DFT results

Q: What does r²SCAN+rVV10 give for GaZnAgTe3 (space group Cm, #8) (at 300 K)?
A: The lattice thermal conductivity κL is 2.9 W/m·K, the lattice thermal conductivity κ_pure of isotopically pure material is 2.9 W/m·K, the lattice thermal conductivity including grain-boundary scattering (100 nm grains) is 1.6 W/m·K, the lattice thermal diffusivity is 2.1 mm²/s, the volumetric heat capacity at constant volume is 1.36 MJ/(m³ K) and the heat-capacity-weighted anharmonic phonon linewidth as a percentage of frequency is 2.2.

Q: What does r2SCAN meta-GGA give for GeAs2O7 (space group P-1) (at 600 K)?
A: The κ_lat (a axis) is 4.4 W/m·K, the b-direction phonon thermal conductivity kph is 3.1 W/m·K and the lattice thermal conductivity along [001] is 2.7 W/m·K.

Q: What does r2SCAN meta-GGA give for orthorhombic Ta2Bi2CaO9 (at 300 K)?
A: The lattice thermal conductivity κL is 1.5 W/m·K, the lattice thermal conductivity κ_pure of isotopically pure material is 1.5 W/m·K, the lattice thermal conductivity including grain-boundary scattering (100 nm grains) is 1.5 W/m·K, the lattice thermal diffusivity is 0.62 mm²/s, the volumetric heat capacity at constant volume is 2.47 MJ/(m³ K) and the heat-capacity-weighted anharmonic phonon linewidth as a percentage of frequency is 4.5.

Q: What does r²SCAN+U give for AgZnNi2F8 (space group C2/m) (at 300 K)?
A: The κ_lat (a axis) is 4.4 W/m·K, the b-direction phonon thermal conductivity kph is 3.9 W/m·K and the lattice thermal conductivity along [001] is 5.1 W/m·K.

Task: estimate the r2SCAN meta-GGA result for YRbO2 (space group R-3m, #166) (at 300 K).
Answer: κ_lat (a axis) 9.2 W/m·K, b-direction phonon thermal conductivity kph 9.2 W/m·K and lattice thermal conductivity along [001] 4.8 W/m·K

Task: estimate the r2SCAN meta-GGA result for Ho2O2(SO4) (space group C2/c) (at 600 K).
Answer: lattice thermal conductivity κL 2.3 W/m·K, lattice thermal conductivity κ_pure of isotopically pure material 2.3 W/m·K, lattice thermal conductivity including grain-boundary scattering (100 nm grains) 2.0 W/m·K, lattice thermal diffusivity 0.71 mm²/s, volumetric heat capacity at constant volume 3.18 MJ/(m³ K) and heat-capacity-weighted anharmonic phonon linewidth as a percentage of frequency 3.8

Task: estimate the r2SCAN meta-GGA result for BeSe (space group P42/mnm, #136) (at 600 K).
Answer: κ_lat (a axis) 14 W/m·K, b-direction phonon thermal conductivity kph 14 W/m·K and lattice thermal conductivity along [001] 25 W/m·K

Q: What does r2SCAN meta-GGA give for Ca2HfZrN4 (space group P2/m) (at 300 K)?
A: The lattice thermal conductivity κL is 9.3 W/m·K, the lattice thermal conductivity κ_pure of isotopically pure material is 9.4 W/m·K, the lattice thermal conductivity including grain-boundary scattering (100 nm grains) is 6.4 W/m·K, the lattice thermal diffusivity is 3.7 mm²/s, the volumetric heat capacity at constant volume is 2.50 MJ/(m³ K) and the heat-capacity-weighted anharmonic phonon linewidth as a percentage of frequency is 2.3.

Q: What does r2SCAN meta-GGA give for SrAu2S4 (space group I41/a) (at 300 K)?
A: The κ_lat (a axis) is 7.8 W/m·K, the b-direction phonon thermal conductivity kph is 7.8 W/m·K and the lattice thermal conductivity along [001] is 9.7 W/m·K.

Task: estimate the r2SCAN meta-GGA result for Ba2CuIrO6 (space group I4/m) (at 300 K).
Answer: κ_lat (a axis) 3.9 W/m·K, b-direction phonon thermal conductivity kph 3.9 W/m·K and lattice thermal conductivity along [001] 2.4 W/m·K

Q: What does r2SCAN meta-GGA give for ZnCdMg30O32 (space group P4/mmm, #123) (at 600 K)?
A: The κ_lat (a axis) is 11 W/m·K, the b-direction phonon thermal conductivity kph is 11 W/m·K and the lattice thermal conductivity along [001] is 12 W/m·K.

Task: estimate the r2SCAN meta-GGA result for MgBaP2O7 (space group P21/c, #14) (at 300 K).
Answer: κ_lat (a axis) 1.4 W/m·K